First-principles data

GGA-PBEsol gives Ag2Br4CsLi (space group I222) (remark: doubtful: two programs disagree under PBEsol) a conventional cell volume of 496.4 Å³ and a number of atoms in the cell of 16.
r²SCAN predicts that IrLa3O18Si6 (space group P3) has a cell volume (Z = 1) of 385.6 Å³ and a volume per atom of 13.77 Å³.
LAK gives tetragonal SrC2 (space group I4/mmm) a cell volume (Z = 2) of 116.3 Å³.
r²SCAN predicts that Ta4Ge (space group P21/c) has a volume of the conventional unit cell (80 atoms) of 1412 Å³.